compound; space group; case; theory; result
Ni5CuZn6; Cmmm, No. 65; -; r2SCAN; "nearest-neighbour Ni–Zn distance 2.46 angstrom; nearest-neighbour Cu–Zn distance 2.49 angstrom"
Cs2PbClI3; Immm, No. 71; -; HSE06; CBM effective mass 0.22 m0
Ba3Be4Si4B4O21; Pc, No. 7; -; r2SCAN; K0 115 GPa
Ca2MnWO6; R3, No. 146; -; r²SCAN+U; CBM effective mass 6.10 m0
cesium tetradecahydrononaborate; P-1, No. 2; -; r2SCAN; "K/μ 2.46; compressional wave velocity 2.83 km s⁻¹; transverse speed of sound 1.46 km s⁻¹; Debye velocity 1.63 km s⁻¹; TD 225 K; amorphous limit of the lattice thermal conductivity 0.69 W/m·K"
Sr2Ag2BiP; P3m1, No. 156; -; r²SCAN+rVV10; "shear modulus 29.7 GPa; elastic modulus 74.0 GPa; Poisson's ratio (μ) 0.25; crystal density 6.63 g/cm^3; bulk modulus of elasticity 45.0 GPa; Ranganathan–Ostoja-Starzewski anisotropy index 0.38"
V3MnB8; P6/mmm, No. 191; -; r2SCAN; V/N 7.8 Å³ per atom
ScPt/c-BN(001) metal-semiconductor junction; -; -; r2SCAN; interfacial energy 2.97 J m-2
Pd3Se; Cmcm, No. 63; -; r2SCAN; "imaginary part of the interband dielectric function at 3 eV 12; imaginary part of the interband dielectric function at 5 eV 5.9"
MgRu2O6; P-31m; -; r2SCAN; "K/μ 1.96; compressional wave velocity 6.26 km s⁻¹; transverse speed of sound 3.45 km s⁻¹; Debye velocity 3.85 km s⁻¹; TD 516 K; amorphous limit of the lattice thermal conductivity 1.5 W/m·K"
ScRh5; Cmmm, No. 65; -; r2SCAN; E_f -0.40 eV per atom
YMg(100) grown on CuAl(001); -; -; r²SCAN+rVV10; "interfacial work of separation 3.07 J m-2; smallest cross-interface atomic separation 2.65 angstrom; interfacial contact potential -1.45 eV"
rhombohedral bismuth iron oxide; R3c, No. 161; -; r²SCAN+U; specific heat (300 K) 0.331 kJ/(kg K)
Ni7Cu; Fm-3m, No. 225; -; EAM (force field); V/N 11.0 Å³ per atom
ordered Cd0.75Zn0.25S; P-43m, No. 215; S(Zn); r²SCAN with HSE06 band edges; "number of unpaired electrons in the +2 charge state 0.00; number of unpaired electrons in the +1 charge state 1; number of unpaired electrons in the 0 charge state 0.00; number of unpaired electrons in the -1 charge state 1; number of unpaired electrons in the -2 charge state 0.00"
olivine-type Mg2GeS4; -; -; r2SCAN; "hole eff. mass (b direction) 1.0 m0; a-axis hole effective mass 1.4 m0; mh* (∥ c) 2.4 m0"